- cerium formate (11-20) surface [R3m, #160], outermost layer O, subsurface H, C and O, from the bulk band edges: r2SCAN+U E_vac − E_CBM 2.94 eV
- CCrGaTi [P-6m2, #187]: r2SCAN mean atomic volume 12.7 Å3/atom
- As3Ga5S3 [Pmm2, #25], gallium-site nickel (NiGa), at (0, 0, 0), Wyckoff 1a: r2SCAN with HSE06 band edges emission FWHM at 300 K for electron capture in charge state 0 0.26 eV
- ordered AlSb0.5As0.5 [P-4m2, #115], aluminum-site manganese (MnAl): HSE06 (remark: further charges may be stable) emission FWHM at 300 K for electron capture in charge state 0 0.24 eV
- La2Mn2O3Se2 [I4/mmm, #139]: HSE06 ε∞ 5.88, RI 2.42, birefringence Δn 0.096, normal-incidence reflectance below the band gap 0.173, electronic part of the polarisability (αel) 23.9 Å³ per formula unit
- chalcopyrite magnesium germanium phosphide: PBEsol+D3 mean atomic volume 21.5 Å3/atom
- potassium dibromotetranitroplatinate(IV) [P2_1/c, #14]: HSE06 computed min. direct gap 3.26 eV, computed band gap in the presence of spin-orbit coupling 3.07 eV, computed lowest direct energy gap with spin–orbit effects 3.23 eV
- BaIrGe2 [Cmcm]: r2SCAN imaginary part of the interband dielectric function at 3 eV 8.0, imaginary part of the interband dielectric function at 5 eV 7.4
- Bi4Sb2Se3 [P-3m1, #164]: rev-vdW-DF2 volumetric mass density 8.01 g/cc, formation energy with respect to competing phases 53 meV atom⁻¹
- CoHfRuZr [F-43m, #216]: optB88-vdW net spin moment 0.23 μB/atom
- BaYAgSe3 [Cmcm], (110) surface, 4.0 Å film: HSE06 mean nearest-neighbor separation 2.730 Å, vertical distance between the film's topmost and bottommost nuclei 3.199 Å, smallest interatomic separation 2.561 Å
- Al3BaCo2Ga6 [P6/mmm, #191]: r2SCAN reflectance at 450 nm 58 %, reflectance at 550 nm 59 %, reflectance at 633 nm 60 %, reflectance at 650 nm 60 %
- La2Ag4GaAl3 [P-4m2]: r2SCAN average Bader charge of La 1.54 e, average Bader charge of Ag -1.43 e, average Bader charge of Ga -0.11 e, average Bader charge of Al 0.92 e
- iridium(III) bromide [C2/m, #12], holes in the valence band: r2SCAN+SOC S at carrier concentration 1e+18 cm⁻³ and T = 900 K 796 μV K⁻¹, S at carrier concentration 1e+19 cm⁻³ and T = 900 K 599 μV K⁻¹, S at carrier concentration 1e+20 cm⁻³ and T = 900 K 401 μV K⁻¹, S at carrier concentration 1e+21 cm⁻³ and T = 900 K 200 μV K⁻¹
- CoCuZr4 (100) surface [I422, #97]: r2SCAN work function Φ 3.68 eV
- La4PSnTe2 [P2/m, #10], neutral lanthanum vacancy defect (VLa) (next to 2 P, 1 Sn and 3 Te), 32-atom simulation cell: r2SCAN+SOC near-Fermi-level density of states (DOS, window half-width ≈ 0.4 eV) 0.252 states/eV per atom